PBEsol gives KLaRu<sub>2</sub>O<sub>6</sub> (Amm2) a unit cell volume (20 atoms) of 240.0 Å³.
PBE predicts that fluorite-type SiO<sub>2</sub> has a conventional cell volume (12 atoms) of 95.74 Å³.
PET-OMAD-S (machine-learned potential) gives ordered CdS<sub>0.75</sub>Se<sub>0.25</sub> (P3m1) a unit cell volume (8 atoms) of 204.5 Å³.
PBEsol gives WReO<sub>6</sub> (P4/mmm) a unit cell volume (Z = 1) of 108.7 Å³.
LDA gives CuS2C2O6F6 (P-1) (remark: doubtful) a volume of the unit cell of 190.0 Å³ and a number of atoms in the cell of 17.
PET-MAD-S 1.6 (machine-learned potential) predicts that Pt3Cd (Pm-3m) has a cell volume V (Z = 1) of 64.43 Å³.
r2SCAN gives Cs<sub>2</sub>PaW<sub>3</sub>O<sub>12</sub> (R-3m) a cell volume (hexagonal axes, 54 atoms) of 888.8 Å³.
r2SCAN gives LaPtGe2 (Cmcm) a conventional cell volume of 338.6 Å³ and a number of formula units Z of 4.
r²SCAN+rVV10 predicts that Fe5Si3 (P63/mcm) has a unit cell volume of 181.3 Å³ and a number of atoms in the cell of 16.
r2SCAN predicts that CaSn<sub>2</sub>S<sub>3</sub> (I4/mmm) has a unit cell volume of 290.8 Å³ and a number of atoms in the cell of 12.
r2SCAN gives KPd<sub>2</sub>O<sub>3</sub> (R-3m) a cell volume (hexagonal axes, Z = 6) of 597.6 Å³.
PET-OMat-S (machine-learned potential) predicts that ordered NiGe<sub>0.25</sub>Si<sub>0.75</sub> (Pm) has a unit cell volume of 99.95 Å³, a number of atoms in the cell of 8 and a volume per atom of 12.49 Å³.
HSE06 gives Rb<sub>2</sub>LiNF<sub>6</sub> (Fm-3m) a unit cell volume of 528.5 Å³, a number of atoms in the cell of 40 and a volume per atom of 13.21 Å³.
LDA predicts that AsSbSeTe<sub>2</sub> (C2) has a conventional cell volume (Z = 4) of 562.7 Å³.
MACE-MPA-0 (machine-learned potential) gives Na2BiAsSnS6 (P3) a cell volume of 271.2 Å³ and a number of atoms in the cell of 11.
r2SCAN predicts that LiAg<sub>2</sub>CuCl<sub>6</sub> (P1) has a unit cell volume of 219.4 Å³, a number of formula units Z of 1 and a volume per atom of 21.94 Å³.
PBE gives LiCa<sub>4</sub>B<sub>3</sub>N<sub>6</sub> (Im-3m) a unit cell volume (Z = 2) of 361.8 Å³.
SevenNet-0+D3(BJ) (machine-learned potential) gives Mg2SiO4 (Pbam) a unit cell volume (Z = 2) of 123.1 Å³.
r2SCAN predicts that Sr<sub>3</sub>FeN<sub>3</sub> (P6<sub>3</sub>/m) has a unit-cell volume (14 atoms) of 265.2 Å³.
PBE predicts that In<sub>2</sub>Al<sub>2</sub>As<sub>2</sub>SbP (Pm) has a cell volume of 217.5 Å³ and a number of formula units Z of 1.
PET-OMAD-S (machine-learned potential) gives K<sub>3</sub>P (P6<sub>3</sub>/mmc) a unit cell volume of 273.1 Å³ and a number of formula units Z of 2.
PBE+D3(BJ) predicts that InAlSe<sub>2</sub>Te (Cm) has a unit-cell volume (Z = 2) of 254.7 Å³.
SevenNet-0 (machine-learned potential) predicts that Mg<sub>3</sub>Pd<sub>4</sub>Al<sub>2</sub> (P-3m1) has a conventional cell volume (9 atoms) of 141.3 Å³.
r²SCAN+rVV10 predicts that C<sub>4</sub>H<sub>6</sub>AuClN<sub>2</sub> (P-1) has a volume of the unit cell (Z = 4) of 627.8 Å³.
r2SCAN gives Au<sub>2</sub>ZnSiSe<sub>4</sub> (I-4) a unit-cell volume of 379.9 Å³ and a number of atoms in the cell of 16.
PBEsol gives MgMnBi<sub>2</sub>S<sub>4</sub>Cl<sub>2</sub> (C2/m) (remark: not the ground state) a conventional cell volume of 436.4 Å³ and a number of atoms in the cell of 20.
PBEsol predicts that Ga<sub>3</sub>NAs<sub>2</sub> (I-4m2) has a volume of the conventional unit cell (12 atoms) of 220.0 Å³.
r²SCAN+U+rVV10 gives Ca<sub>3</sub>VBr<sub>8</sub> (R-3m) a cell volume (hexagonal axes, 36 atoms) of 1102 Å³ and a volume per atom of 30.61 Å³.
revPBE+D3 gives L21 Ni<sub>2</sub>TaAl a unit cell volume (16 atoms) of 205.1 Å³.
r2SCAN predicts that BiTaO<sub>4</sub> (C2/c) has a cell volume of 333.8 Å³ and a number of formula units Z of 4.
vdW-DF3-opt1 gives LiScIrSb (F-43m) a volume of the unit cell (Z = 4) of 262.2 Å³.
PBE gives CsCl-type LuMg a volume of the conventional unit cell (Z = 1) of 51.37 Å³.